Simulation summary

## Y₂CS (P6₃/mmc, No. 194)
mBEEF results
unit-cell volume (8 atoms): 154.3 Å³
volume per atom: 19.29 Å³

## rock-salt tin(II) telluride (Fm-3m, No. 225)
DFT-r2SCAN results
volume of the conventional unit cell (Z = 4): 257.8 Å³

## luzonite-type Ga₃InP₄ (P-43m, No. 215)
DFT-r2SCAN results
cell volume: 172.5 Å³
number of formula units Z: 1

## GeSi19C20 (Pm)
r²SCAN+rVV10 results
unit cell volume: 415.2 Å³
number of formula units Z: 1
volume per atom: 10.38 Å³

## Sn₂Sr₅As₆ (Pbam, No. 55)
DFT-r2SCAN results
unit cell volume (Z = 2): 760.5 Å³

## InAu₈Ag₂ (C2/m, No. 12)
DFT-r2SCAN results
cell volume (Z = 2): 391.4 Å³

## Sr2NbZrS2O4 (I4/m)
DFT (LDA) results
unit-cell volume: 318.4 Å³
number of formula units Z: 2

## rhombohedral BaTiO3 (R3m)
DFT-HSE06 results
cell volume (hexagonal axes): 194.1 Å³
number of formula units Z: 3

## La2FeO2S2 (C2/m)
PET-OMat-S (machine-learned potential) results
volume of the conventional unit cell: 265.9 Å³
number of formula units Z: 2

## AgMo₂Te₄ (Fd-3m, No. 227)
PET-OMat-S (machine-learned potential) results
cell volume V (Z = 8): 1605 Å³

## HfNi₂O₅ (Pbam, No. 55)
r²SCAN+U results
volume of the conventional unit cell: 312.6 Å³
number of atoms in the cell: 32

## BiSn₂Zn (R3m, No. 160)
r²SCAN+rVV10 results
volume of the conventional unit cell (hexagonal axes, 12 atoms): 319.7 Å³
volume per atom: 26.64 Å³

## C₆H₄N₆Se₂ (P-1, No. 2)
r²SCAN+D4 results
unit cell volume (18 atoms): 203.4 Å³
volume per atom: 11.30 Å³

## In₃Pd₂Rh (P4/mmm, No. 123)
SG4 results
conventional cell volume (Z = 1): 101.0 Å³

## Zr₂LaNaO₆ (Imm2, No. 44)
r²SCAN+rVV10 results
cell volume: 268.2 Å³
number of formula units Z: 2
volume per atom: 13.41 Å³

## Cu2SnTe3 (Imm2)
DFT-r2SCAN results
volume of the unit cell (Z = 2): 344.5 Å³

## Au₈WMo (Cmmm, No. 65)
DFT-PBEsol results
cell volume: 331.4 Å³
number of formula units Z: 2

## Fe₂OSeI₂ (P4mm, No. 99)
rev-vdW-DF2 results
conventional cell volume: 124.3 Å³
number of atoms in the cell: 6

## Ge₂Si₃ (Cm, No. 8)
GFN1-xTB (tight binding) results
unit cell volume: 458.2 Å³
number of formula units Z: 4

## VZrC₂ (R-3m, No. 166)
DFT-PBE results
unit cell volume (hexagonal axes, Z = 3): 131.2 Å³

## β-hafnium
DFT-r2SCAN results
cell volume: 44.33 Å³
number of atoms in the cell: 2

## W₂Cr₃V (Amm2, No. 38)
DFT-PBEsol results
unit-cell volume: 155.7 Å³
number of atoms in the cell: 12
volume per atom: 12.98 Å³

## ZrCe₂O₆ (P2₁/m, No. 11)
DFT-r2SCAN results
volume of the unit cell (Z = 2): 228.4 Å³

## AlAuSiSe₄ (I-4, No. 82)
vdW-DF3-opt1 results
volume of the conventional unit cell (14 atoms): 330.9 Å³
volume per atom: 23.64 Å³